* strontium nitride fluoride (I41/amd), partner: Ag(111): r²SCAN+rVV10 interfacial adhesion work W_adh with Ag(111) at the r²SCAN+rVV10 level 0.75 J/m^2